Calculated properties

crystal  space group  case  functional  remark  result
Cu2CdGeTeSe3  Cm, #8  (001) surface plane, terminated by half a plane of Cu, with TeSe beneath, from the bulk band edges  HSE06  -  surface ionisation energy 4.94 eV
Zr2MnZn  P4/mmm, #123  -  r²SCAN  -  absorption cross section per particle volume (C_abs/V) for a small sphere immersed in water, 400 to 700 nm 16 μm²/μm³; absorption cross section per particle volume (C_abs/V) for a small sphere immersed in water, 700 to 1350 nm 5.5 μm²/μm³
CaAgF6  C2/m, #12  -  r²SCAN  -  average volume per atom 12.9 Å³/atom
Fe2Sb  P4/nmm  -  HSE06  -  magnetic moment 1.98 μB per atom
V2O3F3  P1, #1  -  r²SCAN+U  -  density-of-states mass of conduction electrons 6.7 m0; electron effective density of states (Nc) at 300 K 4.3e+20 cm^-3; CB1–CB2 separation within the CBM spin channel 0.19 eV; density of states effective mass of holes 20 m0; valence-band effective DOS at 300 K 2.2e+21 cm^-3; energy separation to the next valence band of the same spin 0.01 eV
MgTa2O6  P42/mnm  interstitial Ta  HSE06  -  (3+/5+) transition level above the valence band 3.28 eV; (3+/5+) transition level below the conduction band 1.12 eV; (0/+) donor level above the valence band 3.82 eV; donor ionization energy (0/+) 0.59 eV
Co2NiRh  I-4m2, #119  -  r²SCAN  -  formation energy from the elements -0.01 eV/atom
Sc4MgZnAl2  R-3m, #166  -  r²SCAN  -  stiffness matrix element C11 165 GPa; stiffness matrix element C12 40.6 GPa; stiffness matrix element C13 17.7 GPa; stiffness matrix element C33 188 GPa; stiffness matrix element C44 42.1 GPa; stiffness matrix element C14 -26.9 GPa
β-V2N  P-31m  -  r²SCAN  -  lightness (L*) 81; a* coordinate in CIELAB color space -1; CIE 1976 b* coordinate 3; C* (CIELAB color) 3
MgZnTh2N4  Pmm2  -  r²SCAN  -  electron effective mass 0.30 m0
amorphous In58Si25Mg17 oxide  -  -  r²SCAN+rVV10  a learned potential made the glass  density 5.314 g cm⁻³; modulus of elasticity 109.828 GPa; average cation CN 5.142; bond length (mean) 2.041 Å; per-atom formation energy -2.295 eV/atom
D022 NbAl3  -  (100) surface plane, slab thickness = 3.8 Å  rev-vdW-DF2  -  work function φ 4.34 eV
ZrSnSe4  Imm2, #44  -  r²SCAN+rVV10  -  mean on-site interatomic force constant (IFC) for Zr 171 N/m; mean on-site interatomic force constant (IFC) for Sn 86 N/m; mean on-site interatomic force constant (IFC) for Se 113 N/m
rock-salt MgS  Fm-3m, #225  temperature: 300  HSE06  -  c-axis lattice thermal conductivity at 300 K from the Boltzmann transport equation with HSE06 15.70 W m-1 K-1
wolframite-type ScTaO4  P2/c, #13  Cl at the O position (Cl_O), Wyckoff site 4g, x = 0.24, y = 0.12, z = 0.59, growth conditions minimizing the defect's E_form  r²SCAN with HSE06 band edges  further charges may be stable  formation energy (charge +1, Fermi level at VBM) -2.04 eV; formation energy (charge 0, Fermi level at VBM) 2.58 eV; formation energy (charge -1, Fermi level at VBM) 7.52 eV
ScZnIn2  Ama2, #40  -  r²SCAN  -  average partial charge on scandium by Bader partitioning 1.39 e; average partial charge on zinc by Bader partitioning -0.39 e; average partial charge on indium by Bader partitioning -0.50 e
Sr4Ta2O9  P63/m, #176  electron carriers  r²SCAN+SOC  -  Seebeck coefficient α for a doping density of 1e+18/cm³ at 300 K -510 μV/K; Seebeck coefficient α for a doping density of 1e+19/cm³ at 300 K -314 μV/K; Seebeck coefficient α for a doping density of 1e+20/cm³ at 300 K -140 μV/K; Seebeck coefficient α for a doping density of 1e+21/cm³ at 300 K -50 μV/K
alpha-quartz SiO2  P3221, #154  C-Sn pair (C_Si–Sn_Si)  r²SCAN  -  (0/+) donor level above the valence band 0.07 eV
CuInS2 (101)/InAs (110)  -  -  r²SCAN+rVV10 with HSE06 band edges  -  barrier height for holes going from CuInS2 to InAs -0.226 eV; barrier height for electrons going from InAs to CuInS2 0.672 eV
CdSiAsP  I212121, #24  neutral Si-site vacancy (V_Si), Si-rich chemical potentials  r²SCAN  ends as As on Si's site beside a vacancy of As  energy of formation 2.47 eV
TeS2  Pbcn, #60  -  r²SCAN+rVV10 shifted to the HSE06 gap  -  n∞ 2.98; electronic part of the relative permittivity (εel) 8.87; refractive index at 589 nm 3.60; zero-frequency electronic birefringence Δn(0) 0.932; birefringence at 589 nm 1.519; direct optical absorption onset E_onset at 1 μm⁻¹ 2.19 eV
TlInSnCl6  P312  -  r²SCAN+rVV10  -  me* (∥ ab) 1.0 m0; me* along c 0.86 m0
MnGa2SbO8  Cmmm, #65  -  r²SCAN  -  DOS near EF (about ±0.4 eV) 0.264 states/eV per atom; near-EF spin polarization 73.76 %; largest local magnetic moment (spin contribution) 2.432 Bohr magnetons
CaLaCrMoO6  Pc, #7  -  r²SCAN+U  -  Bader volume averaged over Ca sites 11.6 Å³; Bader volume averaged over La sites 17.2 Å³; Bader volume averaged over Cr sites 7.5 Å³; Bader volume averaged over Mo sites 10.2 Å³; Bader volume averaged over O sites 12.2 Å³
SrBe(OH)4  I41/acd, #142  -  r²SCAN  -  Bader volume averaged over Sr sites 16.6 Å³; Bader volume averaged over Be sites 1.4 Å³; Bader volume averaged over O sites 16.8 Å³; Bader volume averaged over H sites 2.8 Å³
C22H24N4O8  P-1, #2  -  r²SCAN+rVV10  -  Bader volume averaged over C sites 8.3 Å³; Bader volume averaged over H sites 5.6 Å³; Bader volume averaged over O sites 17.4 Å³; Bader volume averaged over N sites 10.5 Å³
δ-Ho2Si2O7  Pnma, #62  -  r²SCAN  -  average partial charge on holmium by Bader partitioning 2.29 e; average partial charge on silicon by Bader partitioning 3.31 e; average partial charge on oxygen by Bader partitioning -1.60 e
MgPdAu  P63/mmc, #194  -  r²SCAN  -  ħω_p 6.83 eV; vF,rms 9.80 ×10⁵ m/s; λ × ρ0 11.0 ×10⁻¹⁶ Ω m²; smallest principal plasma frequency 5.67 eV; Drude plasma energy (maximum over directions) 7.34 eV; figure of merit ρλ along the optimal transport axis 9.65 ×10⁻¹⁶ Ω m²
Zn2PdO4  Imma, #74  -  r²SCAN  -  electron occupation of the 3d subshell per zinc atom 9.9; Zn 3d-band center vs. VBM (occupied states) -5.18 eV; electron occupation of the 4d subshell per palladium atom 7.9; Pd 4d-band center vs. VBM (occupied states) -4.62 eV; electron occupation of the 2p subshell per oxygen atom 5.1; O 2p-band center vs. VBM (occupied states) -4.01 eV
Zr2Te3  P21/m, #11  -  r²SCAN+rVV10  -  spectral reflectance R(λ) at 450 nm 38 %; spectral reflectance R(λ) at 550 nm 34 %; spectral reflectance R(λ) at 633 nm 34 %; spectral reflectance R(λ) at 650 nm 35 %
Li2RaSiS4  I-42m  -  PBEsol  -  minimum optical phonon frequency ω_min at the Γ point (imaginary modes negative) 79.59 1/cm; ε∞ (isotropic average) 4.719; directionally averaged long-wavelength refractive index 2.172; refractive index difference ne − no 0.021
Ca10Ge16B6O51  Pba2, #32  -  HSE06  -  formation energy from the elements -2.31 eV/atom